Simulation summary

cesium vanadium bromide Cs2VBr5 (I4mm)
functional: r2SCAN+U+rVV10
net magnetization: 0.25 μ_B/atom

tin niobium selenide SnNbSe2 (P6_3/mmc), (10-11) face, top layer half a plane of Sn, then Se
functional: r2SCAN meta-GGA
electron work function: 4.46 eV

melt-quenched amorphous titanium lanthanum aluminum oxide (Ti0.57La0.31Al0.12O1.785)
functional: r2SCAN+rVV10
remark: a learned potential made the glass
Cahill minimum lattice thermal conductivity at 300 K: 1.0 W m⁻¹ K⁻¹
κ_min (Cahill-Pohl, high-T limit): 1.1 W m⁻¹ K⁻¹
speed of sound (longitudinal): 5.62 km s⁻¹
transverse sound velocity: 2.85 km s⁻¹

Nb5Ru10ZnB4 (P4/m)
functional: r2SCAN meta-GGA
Nb 4d PDOS at E_F (states/eV/Nb atom): 0.44
Ru 4d PDOS at E_F (states/eV/Ru atom): 0.35
Zn 3d PDOS at E_F (states/eV/Zn atom): 0.042
B 2p PDOS at E_F (states/eV/B atom): 0.081

Pt-Cu compound PtCu3 (Pm-3m)
functional: r2SCAN meta-GGA
shear modulus G: 61 GPa
modulus of elasticity: 166 GPa

C6H10F6N2Si (P2/c)
functional: r2SCAN+rVV10 shifted to the HSE06 gap
long-wavelength limit of the optical refractive index n_∞: 1.58
high-frequency dielectric constant: 2.51
refractive index at 589 nm: 1.61
zero-frequency electronic birefringence Δn(0): 0.206
refractive-index anisotropy at 589 nm: 0.230
Abbe coefficient: 33

Ta-Nb-W compound Ta2Nb4W (P-1)
functional: r2SCAN meta-GGA
absorption cross section per particle volume (C_abs/V) for a small sphere immersed in water, 400 to 700 nm: 13 μm²/μm³
absorption cross section per particle volume (C_abs/V) for a small sphere immersed in water, 700 to 1350 nm: 4.9 μm²/μm³

cesium lithium tungsten oxide Cs2Li4WO6 (P-3m1)
functional: DFT (PBEsol)
lowest optical phonon frequency at Γ (imaginary shown as negative): -91.01 1/cm

Pu2NBr3 (C2/m)
functional: r2SCAN+rVV10
magnetic polarization J: 0.75 T

Zn2SeS (R3m)
functional: r2SCAN meta-GGA
highest polar LO phonon frequency: 333 1/cm

Ba-Rh-Zn compound BaRh2Zn (R3m)
functional: r2SCAN meta-GGA
width of the hyperbolic region: 0.00 eV
⟨ε_2^inter⟩ (800–2500 nm): 21

C30H35N3O4 (P1)
functional: r2SCAN+rVV10
hole effective mass at 5° from the b axis: 17 m_e
hole mass 3° off the a-axis: 49 m_e

La2Ni5Si4 (Fmmm)
functional: r2SCAN meta-GGA
⟨ε_2^inter⟩ (800–2500 nm): 23

CdC5N4H5Cl3 (P2_1/c)
functional: DD-RSH-CAM with spin-orbit coupling
offset of the lowest direct gap above the band gap calculated with DD-RSH-CAM: 0.00 eV

gallium nitride GaN, complex formed by substitutional scandium on the gallium site and a vacant gallium site (ScGa–VGa)
functional: HSE06 hybrid DFT
remark: Sc_Ga–v_Ga can rearrange into a lower defect
(-3/-2) defect level above the top of the valence band: 2.17 eV
(-3/-2) defect level below the bottom of the conduction band: 1.03 eV

La-Mg-Ga compound LaMg3Ga2 (C2/m)
functional: r2SCAN meta-GGA
11 component of the elastic stiffness tensor in Voigt notation: 80.5 GPa
12 component of the elastic stiffness tensor in Voigt notation: 39.4 GPa
13 component of the elastic stiffness tensor in Voigt notation: 40.8 GPa
22 component of the elastic stiffness tensor in Voigt notation: 101 GPa
23 component of the elastic stiffness tensor in Voigt notation: 30.2 GPa
33 component of the elastic stiffness tensor in Voigt notation: 85.0 GPa

lanthanum yttrium manganese silicide LaYMn4Si4 (P4/mmm)
functional: r2SCAN meta-GGA
n(Mn 3d) per atom summed over filled states: 5.6
mean energy of the filled manganese 3d states measured from the Fermi level: -3.07 eV
n(Si 3p) per atom summed over filled states: 3.3
mean energy of the filled silicon 3p states measured from the Fermi level: -3.26 eV

niobium tin sulfide NbSnS4 (P2/m)
functional: optB88-vdW
atomic volume: 22.3 Å^3/atom

Zr3O3N2 (Cm), holes
functional: HSE06 with spin–orbit coupling
thermopower S with 1e+18 carriers/cm³ at 600 K: 762 uV/K
thermopower S with 1e+19 carriers/cm³ at 600 K: 563 uV/K
thermopower S with 1e+20 carriers/cm³ at 600 K: 365 uV/K
thermopower S with 1e+21 carriers/cm³ at 600 K: 167 uV/K

NbBeSi (Pnma)
functional: r2SCAN meta-GGA
average QTAIM charge of Nb: 0.85 e
average QTAIM charge of Be: 1.27 e
average QTAIM charge of Si: -2.13 e

magnesium zinc sulfide MgZn5S6 (Pmm2)
functional: DFT (PBEsol)
lowest optical phonon frequency at Γ (imaginary shown as negative): 54.29 1/cm
relative permittivity ε_r (electronic contribution, averaged over directions): 5.722
mean κ_lat (T = 300 K): 19.63 W m⁻¹ K⁻¹
average κ_L at 300 K (isotopically pure): 20.56 W m⁻¹ K⁻¹
orientationally averaged refractive index in the long-wavelength limit: 2.392

Ba3In3Ga (C2/m)
functional: r2SCAN meta-GGA
resistivity–mean free path product along the worst axis: 167 ×10⁻¹⁶ Ω m²

Sr2ScSbO6 (P2_1/c)
functional: r2SCAN meta-GGA
one-dimensional root-mean-square displacement of oxygen at 0 K: 5.9 pm
one-dimensional root-mean-square displacement of oxygen at 300 K: 8.8 pm
one-dimensional root-mean-square displacement of scandium at 0 K: 3.8 pm
one-dimensional root-mean-square displacement of scandium at 300 K: 5.9 pm
one-dimensional root-mean-square displacement of strontium at 0 K: 4.1 pm
one-dimensional root-mean-square displacement of strontium at 300 K: 8.4 pm

barium ruthenium tin phosphide BaRuSnP (P4/nmm)
functional: r2SCAN+rVV10
density: 6.40 g/cm3

magnesium mercury selenide Mg3Hg2Se5 (I-4m2)
functional: vdW-DF-cx
hole effective mass (harmonic mean over directions): 0.284 m_e

Nb-Al compound NbAl (P-6m2)
functional: DFT (PBEsol)
DOS within ~0.2 eV of E_F: 0.729 states/eV per atom
mean Fermi velocity ⟨v_F⟩: 4.676 10⁵ m/s
G_VRH: 55.17 GPa
Young's modulus E in the Hill approximation: 147.1 GPa
second-order elastic constant C11: 203.6 GPa
second-order elastic constant C12: 153.3 GPa

Y-Rh-Zn compound YRhZn3 (P2_1/m)
functional: r2SCAN meta-GGA
shear modulus G: 32.3 GPa
modulus of elasticity: 87.1 GPa
Poisson's ratio (μ): 0.35
density: 7.62 g/cm3
hydrostatic bulk modulus: 95.9 GPa
universal anisotropy index (5G_V/G_R + K_V/K_R − 6): 2.1

gallium fluoride GaF2 (C2/c), holes
functional: HSE06 with spin–orbit coupling
thermopower S with 1e+18 carriers/cm³ at 600 K: 682 uV/K
thermopower S with 1e+19 carriers/cm³ at 600 K: 483 uV/K
thermopower S with 1e+20 carriers/cm³ at 600 K: 287 uV/K
thermopower S with 1e+21 carriers/cm³ at 600 K: 104 uV/K

Sr-La-In compound SrLaIn2 (Pmmm)
functional: r2SCAN meta-GGA
imaginary part of the interband dielectric function at 0.5 eV: 37
imaginary part of the interband dielectric function at 0.75 eV: 46
imaginary part of the interband dielectric function at 1 eV: 38
imaginary part of the interband dielectric function at 1.25 eV: 29
imaginary part of the interband dielectric function at 1.5 eV: 22
imaginary part of the interband dielectric function at 2 eV: 18

Gd-Ag compound GdAg2 (I4/mmm), (101) face, 13.7 Å film
functional: DFT (PBEsol)
mean nearest-neighbor separation: 2.926 Å
separation of the film's two opposite outermost atomic planes: 12.05 Å
separation of the closest pair of atoms: 2.831 Å

BeCo2Si (P4/mmm)
functional: HSE06 hybrid DFT
second-order elastic constant C13: 137.4 GPa
second-order elastic constant C33: 458.3 GPa
second-order elastic constant C44: 163.4 GPa
VRH Poisson's ratio: 0.241
polycrystalline longitudinal sound velocity: 8.071 km s⁻¹
aggregate shear-wave velocity V_S: 4.714 km s⁻¹

C8H20Cl4O6Tc (Fdd2)
functional: HSE06 hybrid DFT
calculated lowest direct bandgap: 3.63 eV